- SiC7 (P-6m2, #187): PBE+D3(BJ) unit cell volume (8 atoms) 82.30 Å³
- Au3Pd2 (P4/mmm, #123): r2SCAN unit cell volume 165.6 Å³, number of atoms in the cell 10
- RuMnTi2 (Fm-3m, #225): rMS-RPBEl unit cell volume 223.2 Å³, number of formula units Z 4
- BN (Fmm2, #42): LDA unit cell volume 70.02 Å³, number of atoms in the cell 8
- Hf2CaBa3O8 (P-3m1, #164): PBEsol unit cell volume (14 atoms) 247.8 Å³
- Cs2SeN2 (R-3m, #166): r2SCAN unit cell volume (hexagonal axes, Z = 3) 469.1 Å³, volume per atom 31.27 Å³
- ScMg4RbAs4 (P2/m, #10): PBEsol unit cell volume 233.3 Å³, number of formula units Z 1, volume per atom 23.33 Å³
- Cd4ZnS4Te (Imm2): PET-OMat-S (machine-learned potential) unit cell volume 533.3 Å³, number of formula units Z 2
- hcp Cu: PBE unit cell volume 23.96 Å³, number of atoms in the cell 2
- SnAlPt2 (P21/m, #11): r2SCAN unit cell volume (8 atoms) 144.2 Å³, volume per atom 18.03 Å³
- W: PBEsol unit cell volume 31.43 Å³, number of atoms in the cell 2
- A15 GaMo3: PBEsol unit cell volume (Z = 2) 118.5 Å³
- rock-salt HgTe (Fm-3m): SCAN+rVV10 unit cell volume 214.1 Å³, number of atoms in the cell 8
- In2GaP2Sb (I4mm): PBE unit cell volume (12 atoms) 274.5 Å³, volume per atom 22.88 Å³
- PrB3O6 (C2/c): r2SCAN+rVV10 unit cell volume (Z = 4) 408.4 Å³, volume per atom 10.21 Å³
- Hf2TaB4N (P63/mmc): r2SCAN unit cell volume (16 atoms) 160.2 Å³